- Pb2 S3 Se1 Sn2 (space group Cm): DFT-r2SCAN volume of the unit cell 428.2 Å³, number of atoms in the cell 16
- SrHfBi2Sb4 (space group P4/mmm): DFT-PBE volume of the unit cell (Z = 1) 230.1 Å³, volume per atom 28.76 Å³